Simulation summary

formula, symmetry, method, result
Ca3CoO6 (calcium cobalt oxide), C2/m, r2SCAN+rVV10, cell volume (20 atoms) 239.7 Å³
D019 YAl3, P63/mmc, MS0, volume of the conventional unit cell 157.2 Å³; number of formula units Z 2
YInSc2Te2, P4mm, DFT (PBEsol), unit cell volume 152.8 Å³; number of formula units Z 1
SrNiGe3 (strontium nickel germanide), I4mm, DFT (PBEsol), conventional cell volume (Z = 2) 186.3 Å³